DFT results

[r2SCAN+D3(BJ)] Ag2 Br1 I1, two-dimensional structure, bilayer, one layer rotated by 180°, I at the hollow site: interlayer binding energy of the bilayer = 0.234 J/m²
[SevenNet-0+D3(BJ) (machine-learned potential)] GaTeSiAs, sheet, two layers, parallel, Te over Si: interlayer binding energy of the bilayer = 0.317 J/m²
[r2SCAN+rVV10] At2 Sn1, two-dimensional structure, bilayer, 0° twist, At atop At: interlayer binding energy of the bilayer = 0.131 J/m²